{"formula": "SrPtCuSb2", "sg": "P4/nmm", "xc": "DFT-r2SCAN", "imaginary part of the interband dielectric function at 3 eV": 12, "imaginary part of the interband dielectric function at 5 eV": 7.4}
{"formula": "B4Cr3W", "sg": "Imm2", "xc": "DFT-r2SCAN", "highest spin moment in any atom-centred sphere [μ_B]": 1.21}
{"formula": "SrB2S4", "sg": "Cccm", "xc": "DFT-PBEsol", "E_form [eV per atom]": -1.01}
{"formula": "CaMg3Pd2", "sg": "P6/mmm", "xc": "DFT-r2SCAN", "remark": "metallic, and in good metals electrons carry most of the heat", "K/μ": 1.99, "P-wave velocity VP [km/s]": 4.82, "speed of sound (transverse waves) [km/s]": 2.65, "Debye velocity [km/s]": 2.95, "Debye temperature TD [K]": 319, "minimum lattice contribution to the thermal conductivity [W/(m K)]": 0.74}
{"formula": "AgCu5Pt4", "sg": "Pmmm", "xc": "DFT-r2SCAN", "C_abs/V of a small sphere in water (400–700 nm) [μm²/μm³]": 18, "C_abs/V of a small sphere in water (700–1350 nm) [μm²/μm³]": 4.6}
{"formula": "Mg3BN3", "sg": "P4/mmm", "case": "+0.8% biaxial strain in the (001) plane", "xc": "DFT-HSE06", "calculated VBM–CBM gap [eV]": 1.27}
{"formula": "Pnnm CaBr2(100) on P21/c Ba3As14(011)", "xc": "r2SCAN+rVV10", "ideal work of separation [J/m²]": 0.31, "shortest distance across the interface [Å]": 3.13, "interfacial dipole [eV]": 0.99}
{"formula": "c-In2O3", "case": "-1.2% (001) biaxial strain", "xc": "DFT-r2SCAN", "static dielectric constant": 10.3}